Simulation summary

crystal; space group; method; result
YRu2P2; I4/mmm, No. 139; rSCAN; "conventional cell volume 155.6 Å³; number of atoms in the cell 10"
BaRu2Ge2; Fddd, No. 70; PET-OMat-S (machine-learned potential); "cell volume 882.3 Å³; number of atoms in the cell 40; volume per atom 22.06 Å³"